(11-20) In2Ga3PSb4 surface [R3m], film thickness 6.5 Å by DFT (r2SCAN) → ⟨dNN⟩ 2.616 angstrom, slab thickness between the outermost nuclei 5.281 angstrom, shortest interatomic distance 2.321 angstrom
Ag2CdGeSe3Te [Cm], (010) plane strained biaxially by +1.6%, remaining dimensions unchanged by DFT (r2SCAN) → ⟨dNN⟩ 2.538 angstrom, shortest Te nearest-neighbour distance 2.622 angstrom, longest Te–X distance (X = first-shell neighbor) 2.875 angstrom
Sr2MgAlIn2 [Cm], +2.25% axial strain along [010] at fixed cross-section by DFT (r2SCAN) → ⟨dNN⟩ 3.082 angstrom, shortest Sr nearest-neighbour distance 3.440 angstrom, longest Sr–X distance (X = first-shell neighbor) 4.351 angstrom
ZnReO3 [R-3], using the ZnMnO3 cell parameters by DFT (r2SCAN) → ⟨dNN⟩ 1.900 angstrom, ⟨d⟩ from the Re site to its 6 NNs 2.009 angstrom
Au2GaSn2 [Cmc21], +2.4% axial strain along [010] at fixed cross-section by DFT (r2SCAN) → ⟨dNN⟩ 2.703 angstrom, shortest Ga nearest-neighbour distance 2.643 angstrom, longest Ga–X distance (X = first-shell neighbor) 2.781 angstrom
(110) CaAuInGa surface [Cmc21], film thickness 4.2 Å by DFT (r2SCAN) → ⟨dNN⟩ 2.734 angstrom, slab thickness between the outermost nuclei 3.202 angstrom, shortest interatomic distance 2.624 angstrom
A15 Ti3Ir, +2.25% axial strain along [110] at fixed cross-section by DFT (r2SCAN) → ⟨dNN⟩ 2.574 angstrom, shortest Ir nearest-neighbour distance 2.750 angstrom, longest Ir–X distance (X = first-shell neighbor) 2.896 angstrom
(100) VBiO3 surface [Pnma], film thickness 5.6 Å by DFT (r2SCAN) → ⟨dNN⟩ 1.941 angstrom, slab thickness between the outermost nuclei 4.552 angstrom, shortest interatomic distance 1.815 angstrom